r2SCAN+rVV10 gives Al0.79Hf0.21O0.705N0.6 glass (remark: a learned potential made the glass) a vibrational entropy at 300 K of 1.73 k_B per atom and a zero-point energy of 86.9 meV/atom. r2SCAN+rVV10 gives Hf0.71La0.23Al0.06O1.006N0.566 glass (remark: a learned potential made the glass) a vibrational entropy at 300 K of 2.63 k_B per atom and a zero-point energy of 64.5 meV/atom. DFT-r2SCAN predicts that non-crystalline Mg45Ca36Zr19 (remark: a learned potential made the glass; the alloy has partly unmixed) has a vibrational entropy at 300 K of 4.55 k_B per atom and a zero-point energy of 26.6 meV/atom. r2SCAN+rVV10 gives 42.9Al2O3·48.6MgO·8.6ZrO2 glass (remark: a learned potential made the glass) a vibrational entropy at 300 K of 1.73 k_B per atom and a zero-point energy of 84.5 meV/atom. r2SCAN+rVV10 predicts that amorphous Ge47In19Se34 (remark: a learned potential made the glass) has a vibrational entropy at 300 K of 4.81 k_B per atom and a zero-point energy of 26.3 meV/atom. r2SCAN+rVV10 predicts that 68.4SiO2·13.2Al2O3·10.5Na2O·7.9B2O3 glass (remark: a learned potential made the glass) has a vibrational entropy at 300 K of 1.88 k_B per atom and a zero-point energy of 99.3 meV/atom. r2SCAN+rVV10 predicts that amorphous Ta67Ge33 oxide (remark: a learned potential made the glass) has a vibrational entropy at 300 K of 2.39 k_B per atom and a zero-point energy of 74.3 meV/atom. r2SCAN+rVV10 predicts that 69.1ZrO2·21.2Sc2O3·9.7SrO glass (remark: a learned potential made the glass) has a vibrational entropy at 300 K of 2.29 k_B per atom and a zero-point energy of 66.9 meV/atom. r2SCAN+rVV10 predicts that Si0.86B0.14O0.291N1.093 glass (remark: a learned potential made the glass) has a vibrational entropy at 300 K of 1.21 k_B per atom and a zero-point energy of 114 meV/atom. r2SCAN+rVV10 predicts that 66SiO2·20MgO·14GeO2 glass (remark: a learned potential made the glass; the cells have voids) has a vibrational entropy at 300 K of 1.85 k_B per atom and a zero-point energy of 95.9 meV/atom. DFT-r2SCAN predicts that non-crystalline Fe77B14P9 (remark: a learned potential made the glass) has a vibrational entropy at 300 K of 3.13 k_B per atom and a zero-point energy of 46.6 meV/atom. r2SCAN+rVV10 predicts that Ga17Ge6Sb27Te50 glass (remark: a learned potential made the glass) has a vibrational entropy at 300 K of 5.60 k_B per atom and a zero-point energy of 20.0 meV/atom. r2SCAN+rVV10 gives amorphous Hf70Ga30 oxide (remark: a learned potential made the glass) a vibrational entropy at 300 K of 2.43 k_B per atom and a zero-point energy of 68.3 meV/atom. r2SCAN+rVV10 predicts that amorphous Sn60Mg24Ge16 oxide (remark: a learned potential made the glass) has a vibrational entropy at 300 K of 2.25 k_B per atom and a zero-point energy of 71.2 meV/atom. DFT-r2SCAN predicts that non-crystalline Fe68Zr6B26 (remark: a learned potential made the glass) has a vibrational entropy at 300 K of 2.86 k_B per atom and a zero-point energy of 52.3 meV/atom. r2SCAN+rVV10 predicts that Si0.67La0.19Al0.14O1.117N0.479 glass (remark: a learned potential made the glass) has a vibrational entropy at 300 K of 1.78 k_B per atom and a zero-point energy of 95.5 meV/atom. r2SCAN+rVV10 gives Hf0.74Si0.19Al0.07O0.824N0.761 glass (remark: a learned potential made the glass) a vibrational entropy at 300 K of 2.24 k_B per atom and a zero-point energy of 76.9 meV/atom. r2SCAN+rVV10 gives 54.4ZnO·18.3In2O3·27.2ZrO2 glass (remark: a learned potential made the glass) a vibrational entropy at 300 K of 2.66 k_B per atom and a zero-point energy of 60.5 meV/atom. r2SCAN+rVV10 gives C83H17 glass (at.%, 1.867 g/cc) (remark: a learned potential made the glass) a vibrational entropy at 300 K of 0.696 k_B per atom and a zero-point energy of 187 meV/atom. r2SCAN+rVV10 predicts that In19Ge49Te32 glass (remark: a learned potential made the glass) has a vibrational entropy at 300 K of 5.20 k_B per atom and a zero-point energy of 23.4 meV/atom. r2SCAN+rVV10 predicts that Si0.61Al0.39O1.182N0.415 glass (remark: a learned potential made the glass) has a vibrational entropy at 300 K of 1.50 k_B per atom and a zero-point energy of 101 meV/atom. DFT-r2SCAN predicts that non-crystalline Co72Cr5B12P11 (remark: a learned potential made the glass) has a vibrational entropy at 300 K of 3.10 k_B per atom and a zero-point energy of 46.1 meV/atom. DFT-r2SCAN gives non-crystalline Fe69Ta5B26 (remark: a learned potential made the glass) a vibrational entropy at 300 K of 2.89 k_B per atom and a zero-point energy of 52.0 meV/atom. r2SCAN+rVV10 predicts that Sn10As50Sb10Te30 glass (remark: a learned potential made the glass) has a vibrational entropy at 300 K of 5.36 k_B per atom and a zero-point energy of 22.2 meV/atom. r2SCAN+rVV10 gives (SiO2)0.95(ZrO2)0.05 glass (remark: a learned potential made the glass) a vibrational entropy at 300 K of 1.71 k_B per atom and a zero-point energy of 103 meV/atom. r2SCAN+rVV10 gives 75.8SiO2·24.2Ga2O3 glass (remark: a learned potential made the glass; the cells have voids) a vibrational entropy at 300 K of 1.97 k_B per atom and a zero-point energy of 92.7 meV/atom. r2SCAN+rVV10 predicts that Ag20Si23S57 glass (remark: a learned potential made the glass) has a vibrational entropy at 300 K of 3.75 k_B per atom and a zero-point energy of 45.9 meV/atom. r2SCAN+rVV10 gives 54.7Ta2O5·16.2Al2O3·29.1HfO2 glass (remark: a learned potential made the glass) a vibrational entropy at 300 K of 2.31 k_B per atom and a zero-point energy of 74.4 meV/atom. r2SCAN+rVV10 predicts that 72.4In2O3·17.2SiO2·10.3SnO2 glass (remark: a learned potential made the glass) has a vibrational entropy at 300 K of 2.59 k_B per atom and a zero-point energy of 65.4 meV/atom. r2SCAN+rVV10 gives 85TiO2·15PbO glass (remark: a learned potential made the glass) a vibrational entropy at 300 K of 2.32 k_B per atom and a zero-point energy of 70.4 meV/atom. r2SCAN+rVV10 predicts that 50HfO2·24SiO2·15BaO·11TiO2 glass (remark: a learned potential made the glass) has a vibrational entropy at 300 K of 2.41 k_B per atom and a zero-point energy of 74.7 meV/atom. r2SCAN+rVV10 gives (SnO2)0.8(ZnO)0.2 glass (remark: a learned potential made the glass) a vibrational entropy at 300 K of 2.43 k_B per atom and a zero-point energy of 67.2 meV/atom.